DFT results

PET-MAD-S 1.6 (machine-learned potential) predicts that AlAs2B (R3m) has a cell volume (hexagonal axes, 12 atoms) of 218.8 Å³.
optB88-vdW gives wurtzite MgTe a cell volume of 136.5 Å³ and a number of formula units Z of 2.
DFT-r2SCAN predicts that Ge2Sn (Imma) has a cell volume of 321.5 Å³, a number of atoms in the cell of 12 and a volume per atom of 26.79 Å³.
DFT-PBEsol gives Nb4O15Ta2 (Cm) a cell volume of 534.5 Å³ and a number of formula units Z of 2.
PBE+D3 gives AsGa a cell volume (Z = 4) of 185.9 Å³.
WC predicts that safflorite (As2Co) (Pnnm) has a cell volume (6 atoms) of 92.33 Å³ and a volume per atom of 15.39 Å³.
DFT (LDA) predicts that gamma-H2V has a cell volume of 70.66 Å³ and a number of formula units Z of 4.
DFT-r2SCAN gives tetragonal HfO3Sr a cell volume of 271.7 Å³ and a number of atoms in the cell of 20.
DFT-r2SCAN gives La4PSe3 (I4/mmm) a cell volume of 452.8 Å³ and a number of atoms in the cell of 16.
DFT-HSE06 gives AgInMg2S4 (Cmmm) a cell volume of 301.9 Å³ and a number of atoms in the cell of 16.
DFT-r2SCAN predicts that BaCrCuSe3 (Cmcm) has a cell volume of 547.2 Å³, a number of formula units Z of 4 and a volume per atom of 22.80 Å³.
DFT-HSE06 predicts that InKO2 (R-3m) has a cell volume (hexagonal axes) of 173.8 Å³ and a number of atoms in the cell of 12.
DFT-r2SCAN predicts that AlGa2In3P6 (Cm) has a cell volume (24 atoms) of 550.3 Å³.
DFT-r2SCAN gives Cu2NaS2 (P4mm) a cell volume (5 atoms) of 95.45 Å³.
DFT (LDA) predicts that Co5Fe2Ni (I4/mmm) has a cell volume (Z = 2) of 162.4 Å³ and a volume per atom of 10.15 Å³.
PBE+D3(BJ) gives Ga4N3P (P-43m) a cell volume (8 atoms) of 108.0 Å³.